DFT results

When Y2CoIr3Ga4 (P-4m2) is calculated with r²SCAN, the magnetic moment is 0.00 μB/atom.
We ran r²SCAN on NaLa2Ta3O11 (Pn-3) and found that its magnetic moment is 0.00 μB/atom.
When Rb3Mn2Br7 (I4/mmm) is calculated with HLE16 (remark: not the ground state), the magnetic moment is 0.83 μB/atom.
We ran r²SCAN on ZrNi12 (I4/mmm) and found that its magnetic moment is 0.46 μB/atom.